Calculations on L21 ScPd2In with PET-OMAD-S (machine-learned potential) yield a unit cell volume (16 atoms) of 272.4 Å³ and a volume per atom of 17.03 Å³.
With r²SCAN, we obtain for Ti3PdAl2 [Cmmm] a unit cell volume of 188.5 Å³ and a number of atoms in the cell of 12.
With HSE06, we obtain for Rb3CuO2 [No. 92] a cell volume V of 581.0 Å³ and a number of atoms in the cell of 24.
Calculations on N [No. 71] with r2SCAN+D4 yield a volume of the unit cell (4 atoms) of 79.07 Å³.
With GGA-PBEsol, we obtain for SrCd2Cl6 [C2/m] a cell volume V (18 atoms) of 505.6 Å³.
Calculations on Tl6SI4 [P4/mnc] with RPBE (remark: it relaxed far from the starting structure) yield a unit-cell volume of 1097 Å³ and a number of atoms in the cell of 22.
With GGA-PBEsol, we obtain for BaSr3S4 [Cmmm] a unit-cell volume (16 atoms) of 446.3 Å³.
With GGA-PBEsol, we obtain for RuNi3Ge4 [No. 6] a cell volume V of 108.0 Å³, a number of formula units Z of 1 and a volume per atom of 13.50 Å³.
Calculations on HgIBr [No. 4] with r2SCAN+rVV10 yield a unit-cell volume of 456.1 Å³ and a number of atoms in the cell of 12.
With GGA-PBEsol, we obtain for NiAg2In3 [No. 156] a unit cell volume of 114.7 Å³, a number of formula units Z of 1 and a volume per atom of 19.12 Å³.
Calculations on K3UCl7 [No. 8] with r2SCAN+U yield a unit cell volume of 696.5 Å³, a number of formula units Z of 2 and a volume per atom of 31.66 Å³.
With r²SCAN, we obtain for SbGa2AlP4 [No. 5] a unit cell volume of 342.1 Å³ and a number of formula units Z of 2.